{"compound": "tetragonal KLa₂PtO₅ (potassium lanthanum platinum oxide)", "space_group": "P4/mbm, No. 127", "method": "r2SCAN", "separation of the two highest valence bands in the VBM spin channel [eV]": 0.00}